DFT results

## Zr3RuRh2Ga3 (space group P-62m)
r2SCAN results
real dielectric function ε_1(633 nm): 15
dielectric loss factor ε″ at 633 nm wavelength: 16

## nickel monogermanide (space group No. 194)
r2SCAN results
imaginary part of the interband dielectric function at 0.5 eV: 22
imaginary part of the interband dielectric function at 0.75 eV: 23
imaginary part of the interband dielectric function at 1 eV: 26
imaginary part of the interband dielectric function at 1.25 eV: 16
imaginary part of the interband dielectric function at 1.5 eV: 11
imaginary part of the interband dielectric function at 2 eV: 15

## AlGe₄Pd₃Y₂ (space group No. 115)
r2SCAN results
ΔE_f: -0.78 eV/atom

## P42/n Hf3Ge(100) on Pm-3m TbMg(110), fit 3
r2SCAN+rVV10 results
work of separation per unit area: 2.68 J m-2
minimum interfacial distance: 2.91 Å
work function difference (Hf₃Ge minus TbMg): -0.0392 eV